DFT results

At the PET-OMAD-S (machine-learned potential) level, tetragonal palladium monoxide in P4_2/mmc shows an arithmetic mean of the Voigt and Reuss shear moduli of 33.97 GPa, an E_Hill of 95.41 GPa, an elastic tensor component C11 of 212.5 GPa, an elastic tensor component C12 of 98.88 GPa, an elastic tensor component C13 of 163.2 GPa and an elastic tensor component C33 of 325.2 GPa. At the PET-OMAD-S (machine-learned potential) level, CdHgTe2 in R3m shows an arithmetic mean of the Voigt and Reuss shear moduli of 10.51 GPa, an E_Hill of 28.93 GPa, an elastic tensor component C11 of 57.62 GPa, an elastic tensor component C12 of 31.96 GPa, an elastic tensor component C13 of 27.37 GPa and an elastic tensor component C33 of 60.81 GPa.